DFT results

tetragonal lanthanum copper oxysulfide (space group P4/nmm) by revPBE → lattice constant a 4.027 Å, lattice constant c 8.647 Å [measured: a = 4, c = 8.53 Å]
CsIn4I5 (space group C2/m) by r2SCAN+rVV10 → mean Bader charge (Cs) 0.80 e, mean Bader charge (In) 0.63 e, mean Bader charge (I) -0.66 e